Calculated properties

| formula | symmetry | theory | result |
|---|---|---|---|
| hexagonal K2SO4 (sulfate of potash) | P6_3mc, hexagonal | r2SCAN | high-frequency dielectric constant ε_∞ (r2SCAN) 2.11 |
| orthorhombic Na2FeO4 (sodium ferrate(VI)) | Cmcm, orthorhombic | r2SCAN | density 2.94 g/cc; crystal binding energy relative to isolated atoms 4.07 eV/atom |
| rhombohedral ClO3F | R3m, rhombohedral | HSE06 | calculated band-gap energy 6.76 eV |
| NbRu2Ir | P4/mmm | PBE | average volume per atom 14.9 Å^3/atom |